Calculated properties

Q: What does r2SCAN+rVV10 with HSE06 band edges give for Ni(W) in 2H-tungsten(IV) sulfide (in the growth that favours it most)?
A: The formation energy with Fermi level at valence band top (charge -4) is 8.61 eV.

Task: estimate the r2SCAN with HSE06 band edges result for Al(i) in Lu3Al5O12 garnet (in the growth that favours it most) (remark: further charges may be stable).
Answer: formation energy with Fermi level at valence band top (charge +3) -7.96 eV, formation energy with Fermi level at valence band top (charge +2) -3.02 eV and formation energy with Fermi level at valence band top (charge +1) 2.36 eV

Q: What does r2SCAN+rVV10 with HSE06 band edges give for Sb(As) in ordered AlSb0.5As0.5 in I-42d, No. 122 (in the growth that favours it most)?
A: The formation energy with Fermi level at valence band top (charge 0) is 0.17 eV.

Task: estimate the r2SCAN with HSE06 band edges result for Sn(Ba) in perovskite barium metastannate (in the growth that favours it most) (remark: further charges may be stable).
Answer: formation energy with Fermi level at valence band top (charge +2) -1.77 eV, formation energy with Fermi level at valence band top (charge +1) -0.21 eV and formation energy with Fermi level at valence band top (charge 0) 1.22 eV

Task: estimate the r2SCAN with HSE06 band edges result for Mg(Y) in Gd2S3-type yttrium sesquioxide (site 4c at 0.18 0.25 0.2, in the growth that favours it most).
Answer: formation energy with Fermi level at valence band top (charge +1) 1.69 eV, formation energy with Fermi level at valence band top (charge 0) 2.19 eV and formation energy with Fermi level at valence band top (charge -1) 2.98 eV

Q: What does r2SCAN+rVV10 with HSE06 band edges give for Rb vacancy in rock-salt RbH in Fm-3m (in equilibrium with the phases into which the crystal would decompose) (remark: further charges may be stable)?
A: The formation energy with Fermi level at valence band top (charge +1) is 0.07 eV and the formation energy with Fermi level at valence band top (charge -1) is 3.91 eV.

Task: estimate the r2SCAN with HSE06 band edges result for O(N) in Y5ScN6 in C2/m, No. 12 (site 8j at 0.24 0.34 0.75, in the growth that favours it most) (remark: further charges may be stable; Its formation energy is below zero at every Fermi level, so either the crystal takes up this defect in bulk, or a competing phase that would limit it isn't listed).
Answer: formation energy with Fermi level at valence band top (charge +1) -1.83 eV

Q: What does r2SCAN+rVV10 with HSE06 band edges give for Si(Sb) in chalcopyrite CdSiSb2 (in the growth that favours it most)?
A: The formation energy with Fermi level at valence band top (charge 0) is 0.94 eV and the formation energy with Fermi level at valence band top (charge -1) is 0.95 eV.